tetragonal CaRuGa intermetallic (space group P4/nmm, #129) was studied in r²SCAN, where its unscreened plasma energy of free electrons equals 3.59 eV, its least unscreened plasma energy over polarisations equals 2.72 eV, its lowest plasmon equals 11.97 eV, its sunlight absorbed by an opaque piece equals 57 %, its daylight through a 10 nm film equals 30 % and its width of hyperbolic range equals 0.00 eV. Within r²SCAN, Lu5Pt3 (space group P63/mcm) is found to have a unscreened plasma energy of free electrons of 2.83 eV, a least unscreened plasma energy over polarisations of 2.46 eV, a lowest plasmon of 13.54 eV, a plasmonic quality −ε1/ε2 at 633 nm of 0.27, a sunlight absorbed by an opaque piece of 41 % and a daylight through a 10 nm film of 27 %. orthorhombic Ca4Au3Al intermetallic (space group Pmm2, #25) was studied in r²SCAN, where its unscreened plasma energy of free electrons equals 3.74 eV, its least unscreened plasma energy over polarisations equals 2.87 eV, its lowest plasmon equals 8.79 eV, its plasmonic quality −ε1/ε2 at 633 nm equals 1.0, its sunlight absorbed by an opaque piece equals 35 % and its daylight through a 10 nm film equals 50 %. orthorhombic SrAuSn intermetallic (space group Pnma, #62) was studied in r²SCAN, where its unscreened plasma energy of free electrons equals 2.41 eV, its least unscreened plasma energy over polarisations equals 1.34 eV, its lowest plasmon equals 11.65 eV, its sunlight absorbed by an opaque piece equals 50 %, its daylight through a 10 nm film equals 23 % and its width of hyperbolic range equals 0.00 eV.